{"formula": "orthorhombic Ba5Pt2GaO11", "sg": "Pnma", "xc": "DFT (r2SCAN)", "magnetic moment [μB per formula unit]": 1.00}
{"formula": "monoclinic (NH3OH)N5·2H2O", "sg": "P21/c", "xc": "HSE06+D3", "magnetic moment [μB per formula unit]": 0.00}